## La3Si2O (space group C2/c, No. 15)
DFT (r2SCAN) results
unit-cell volume (24 atoms): 607.2 Å³
volume per atom: 25.30 Å³